First-principles data

K₂TlUCl₆ (space group C2/m) was studied in r²SCAN+U, where its hole effective mass along the b axis equals 27 m₀ and its m_h* (2° from c) equals 31 m₀.

Cr2VBO6 (space group Pnma) was studied in r2SCAN, where its modulus of rigidity equals 116 GPa and its tensile modulus equals 296 GPa.

Within HSE06+D3, SrOBr (space group C2/m) (at 3 GPa) is found to have a V/N of 22 Å³/atom.

GeSiSbSe glass (atomic ratio Ge:Si:Sb:Se = 20:28:18:34) was studied in r²SCAN with HSE06's shift (remark: a learned potential made the glass; this method failed a lab check: Tauc gap, between like materials), where its calculated optical band gap (Tauc) equals 0.778 eV.

Within r²SCAN with HSE06 band edges, Sr_{Ag} in Ag₁₀Si₄O₁₃ (space group P-1) (chemical potentials from equilibrium with the compound's decomposition products, position 2i, (x, y, z) = (0.21, 0.17, 0.56)) is found to have a formation energy in the +1 charge state with the Fermi level at the valence band maximum of -0.42 eV and a formation energy in the 0 charge state with the Fermi level at the valence band maximum of 1.16 eV.

Ba₂AsF₇ (space group C2/c) was studied in r2SCAN, where its bandgap pressure coefficient α_P equals 113 meV/GPa, its calculated band gap volume deformation potential equals -2.03 eV, its calculated volume deformation potential of the minimum direct band gap equals -1.76 eV and its bulk modulus of elasticity equals 17.9 GPa.

Within PBEsol, the (100) surface of Fe3Pt4Ni2 (space group C2/m) (15.7 Å film) is found to have a magnetic moment per atom of 1.3 μB/atom.

Within r2SCAN, LaPdIn (space group Pnma) is found to have a Pd quadrupolar coupling constant C_Q (absolute value) of 251 MHz, a highest nuclear quadrupole resonance frequency of palladium of 75.3 MHz, a principal component of the electric field gradient at the indium site of -7.84 ×10²¹ V/m², a η of the EFG at In of 0.59, an In quadrupolar coupling constant C_Q (absolute value) of 146 MHz and a highest nuclear quadrupole resonance frequency of indium of 23.7 MHz.